Computed values

When GaCuPd$_2$Sc$_4$ (No. 166) is calculated with r²SCAN, the distance to the convex hull is 15 meV per atom, the cohesion energy is 4.57 eV atom⁻¹, the DOS at the Fermi level is 0.57 per eV per atom, the bare Sommerfeld coefficient is 10.64 mJ/(mol K²) and the volumetric mass density is 6.09 g/cm^3.
We ran r²SCAN on Al$_2$Cu$_4$Pd (No. 139) and found that its distance to the convex hull is 48 meV per atom, its cohesion energy is 4.17 eV atom⁻¹, its DOS at the Fermi level is 0.29 per eV per atom, its bare Sommerfeld coefficient is 4.83 mJ/(mol K²) and its volumetric mass density is 7.78 g/cm^3.
When Sc6MoO12 (R-3) is calculated with r²SCAN, the equilibrium volume at 300 K is 11.42 Å^3/atom, the density at 300 K is 4.27 g/cm^3, the bulk modulus K$_0$ in the static approximation is 179 GPa, the incompressibility at 0 K is 174 GPa, the incompressibility at 300 K is 172 GPa and the heat capacity at constant pressure (T = 300 K) is 363 J/(mol K).
We ran r²SCAN on GaPt$_2$Ca$_2$ (No. 71) and found that its distance to the convex hull is 25 meV per atom, its cohesion energy is 4.70 eV atom⁻¹, its DOS at the Fermi level is 0.40 per eV per atom, its bare Sommerfeld coefficient is 4.65 mJ/(mol K²), its volumetric mass density is 8.49 g/cm^3 and its formation enthalpy with spin-orbit coupling is -1.003 eV atom⁻¹.
We ran r²SCAN on Cu$_{67}$W$_{33}$ glass (remark: a learned potential made the glass; the alloy has partly unmixed; some cells are partly ordered) and found that its vibrational entropy (300 K) is 4.31 k_B per atom and its energy of zero-point motion is 28.9 meV per atom.
We ran r²SCAN on ZnNi$_6$MgN$_2$ (No. 225) and found that its distance to the convex hull is 58 meV per atom, its cohesion energy is 4.25 eV atom⁻¹, its DOS at the Fermi level is 0.52 per eV per atom, its bare Sommerfeld coefficient is 12.2 mJ/(mol K²) and its volumetric mass density is 7.40 g/cm^3.
We ran r2SCAN+U on CrBiGeO$_6$ (No. 102) and found that its molar heat capacity at constant volume at 50 K is 17.1 J/(mol K), its molar heat capacity at constant volume at 100 K is 57.6 J/(mol K), its molar heat capacity at constant volume at 200 K is 125.1 J/(mol K), its molar heat capacity at constant volume at 298 K is 164.7 J/(mol K), its molar heat capacity at constant volume at 600 K is 205.2 J/(mol K) and its molar heat capacity at constant volume at 1000 K is 216.9 J/(mol K).
We ran PBEsol+DMFT on AlPtTi$_6$ (No. 200) and found that its Sommerfeld coefficient γ is 36.720 mJ/(mol K²).
When a slab model of the (100) surface of PdLaGe$_2$Si (~11 Å thick, indexed on the ordered crystal's axes, outermost La replaced by Y) is calculated with PBEsol+DMFT, the Sommerfeld coefficient γ is 3.095 mJ/(mol K²).
When LaO (No. 225) is calculated with r²SCAN, the α$_V$/3 (300 K) is 11.36 ×10⁻⁶ K⁻¹, the Grüneisen γ(300 K) is 2.056, the C$_p$(300 K) is 46.88 J/(mol K) and the 298.15 K entropy is 59.74 J/(mol K).
We ran PBEsol+DMFT on V$_5$S$_4$(101) surface (No. 87) (slab thickness = 5.9 Å) and found that its Sommerfeld coefficient γ is 27.873 mJ/(mol K²).
We ran r²SCAN on skutterudite Os$_4$ThAs$_{12}$ and found that its molar heat capacity at constant volume at 50 K is 92 J/(mol K), its molar heat capacity at constant volume at 100 K is 241 J/(mol K), its molar heat capacity at constant volume at 200 K is 362 J/(mol K), its molar heat capacity at constant volume at 298 K is 394 J/(mol K), its molar heat capacity at constant volume at 600 K is 416 J/(mol K) and its molar heat capacity at constant volume at 1000 K is 422 J/(mol K).
When Sr3Co2Ga3 (C2/m) is calculated with r²SCAN, the distance to the convex hull is 162 meV per atom, the cohesion energy is 3.13 eV atom⁻¹, the DOS at the Fermi level is 0.65 per eV per atom, the bare Sommerfeld coefficient is 12.16 mJ/(mol K²) and the volumetric mass density is 4.97 g/cm^3.
We ran PBEsol+DMFT on GaNb$_4$Si (No. 97) and found that its Sommerfeld coefficient γ is 9.834 mJ/(mol K²).
When GaPtCaSr (No. 38) is calculated with r²SCAN, the distance to the convex hull is 52 meV per atom, the cohesion energy is 3.86 eV atom⁻¹, the DOS at the Fermi level is 0.56 per eV per atom, the bare Sommerfeld coefficient is 5.24 mJ/(mol K²), the volumetric mass density is 6.02 g/cm^3 and the formation enthalpy with spin-orbit coupling is -0.737 eV atom⁻¹.
We ran PBEsol+DMFT on PdPt$_2$Ni$_2$Ru (No. 123) (+2% biaxial (001) strain at constant perpendicular cell length) and found that its Sommerfeld coefficient γ is 37.452 mJ/(mol K²).